1. F₈Na₂U (space group I4/mmm, no. 139), F vacancy: DD-RSH-CAM (+1/0) thermodynamic transition level above the valence band edge 4.45 eV, donor ionization energy (+1/0) 4.25 eV
2. GeSi (space group P-6m2): r2SCAN modulus of elasticity in shear 62.8 GPa, Young's modulus E 151 GPa, Poisson's ratio 0.20, D_calc 3.92 g/cm^3, K 84.3 GPa, universal elastic anisotropy index 0.23
3. LaO₄Ta (space group P2/c, no. 13): r2SCAN ΔEf -3.5 eV/atom
4. Nb₅Ta₂Ti₂ (space group P1̄, no. 2): r2SCAN elastic stiffness constant C24 2.5 GPa, elastic stiffness constant C25 -8.0 GPa, elastic stiffness constant C26 -3.8 GPa, elastic stiffness constant C34 -3.2 GPa, elastic stiffness constant C35 6.4 GPa, elastic stiffness constant C36 6.3 GPa
5. SrCuO2(O2) (space group P-1): r2SCAN magnetic moment 0.0 μB/atom
6. Y2Ni2GeSi (space group P-6m2): MGGAC density of electronic states g(E) within roughly 0.2 eV on either side of the Fermi level 0.931 states/eV per atom
7. Pt₂S₃Se₃Ta (space group P3m1, no. 156), under uniaxial strain of -1.6% in the [11̄00] direction: HSE12s density of electronic states g(E) within roughly 0.2 eV on either side of the Fermi level 0.194 states/eV per atom
8. CoCrFe₄ (space group F4̄3m, no. 216): HSEsol calculated band-gap energy 0.0 eV
9. NpSe₃SnTl (space group P2₁/m, no. 11), 237Np nuclear gamma resonance (NGR) spectrum: r2SCAN+rVV10 neptunium isomer shift referenced to NpAl₂ 22 mm/s
10. CaP₂Rh₄ (space group P4₂/mnm, no. 136): r2SCAN principal component of the electric field gradient at the calcium site 2.60 ×10²¹ V/m², Ca-site field-gradient asymmetry parameter 0.99, size of the Ca NMR quadrupolar coupling CQ 2.57 MHz, highest Ca NQR frequency 0.492 MHz, principal component of the electric field gradient at the rhodium site -6.85 ×10²¹ V/m², Rh-site field-gradient asymmetry parameter 0.71
11. F₆O₂SbV (space group P1̄, no. 2): r2SCAN+rVV10 layer exfoliation energy 14.3 meV/Å², exfoliation energy E_exf 36 meV per atom, monolayer ionization energy 10.27 eV
12. ordered Hf₀.₈₇₅Zr₀.₁₂₅O₂ (space group P1, no. 1), conduction electrons: r2SCAN+SOC (PF/τ)_max (300 K) 9.4 ×10¹⁰ W/(m K² s), (PF/τ)_max (600 K) 14 ×10¹⁰ W/(m K² s), (PF/τ)_max (900 K) 15 ×10¹⁰ W/(m K² s)
13. H₂K₃O₆Os (space group P2₁/m, no. 11): r2SCAN minimum O–H interatomic distance 0.97 angstrom, minimum Os–O interatomic distance 1.77 angstrom, minimum K–O interatomic distance 2.63 angstrom
14. HfTa5C6 (space group P4/mmm), Si substituting for C (site 3 of 4), 1 in 24: PBEsol density of electronic states g(E) within roughly 0.4 eV on either side of the Fermi level 0.305 states/eV per atom
15. As₂LaO₂YZn₂ (space group P4mm, no. 99): r2SCAN+SOC (remark: The undoped crystal's own electrons and holes change the coefficient by 10 μV/K or more up to 10¹⁸ per cm³ at 900 K, and the second set's often at heavier doping and lower temperature too. Those values hang on the gap, and on giving electrons and holes the same relaxation time. r2SCAN usually makes a gap too narrow. HSE06 gives these bands a gap of 1.49 eV) undoped conductivity σ along lattice vector a divided by scattering time τ at 600 K 0.00024 ×10¹⁸ per Ω m s, undoped conductivity σ along lattice vector a divided by scattering time τ at 900 K 0.015 ×10¹⁸ per Ω m s, intrinsic c-axis conductivity normalised by the relaxation time τ at 600 K 3.4e-05 ×10¹⁸ per Ω m s, intrinsic c-axis conductivity normalised by the relaxation time τ at 900 K 0.0019 ×10¹⁸ per Ω m s
16. La2Zn3Al5 (space group P4mm), spin-orbit: if heavy: r2SCAN r2SCAN resistivity of a square wire of width 8 nm at 300 K, including any spin-orbit correction 49.8 μΩ-cm